Calculated properties

DFT-r2SCAN gives cubic CrCu₄Sn in #216 a formation energy of 0.03 eV per atom.

DFT-r2SCAN predicts that Ti5Si2As2 in Cmce has a plasma frequency of 1.84 eV, a rms Fermi velocity of 2.43 ×10⁵ m/s, a resistivity times mean free path of 37.9 ×10⁻¹⁶ Ω m², a lowest plasma frequency of 1.53 eV, a highest plasma frequency of 2.02 eV and a resistivity times mean free path along best axis of 33.0 ×10⁻¹⁶ Ω m².

DFT-r2SCAN predicts that YAg2F5 in Pnma has a nearest neighbours (Y–F) of 2.18 Å and a nearest neighbours (Ag–F) of 2.47 Å.

r2SCAN+rVV10 shifted to the HSE06 gap predicts that monoclinic KAmSiSe₄ in #4 has a calculated onset above band gap of 0.11 eV, an onset of direct absorption at 10 per μm of 1.84 eV, a direct absorption at 589 nm of 13 per μm and an efficiency of an ideal solar cell 0.5 μm thick by direct absorption of 27.9 %.

DFT-r2SCAN gives tetragonal V₂WMn in #123 a states at Fermi level with spin-orbit coupling of 0.43 per eV per atom and a cohesive energy with spin-orbit coupling of 5.12 eV/atom.

DFT-HSE06 gives Ba2GeTe2F2 in P-4m2 a calculated band gap of 1.04 eV.

OFR2 gives orthorhombic HgZn₄S₃Se₂ in #44 (-1.2% biaxial strain in the (100) plane) a calculated smallest direct gap of 1.075 eV.

rSCAN gives monoclinic Ag₂In₂TeSe₃ in #5 (remark: doubtful: it includes the strain energy of another functional's geometry) a formation energy of -0.48 eV per atom.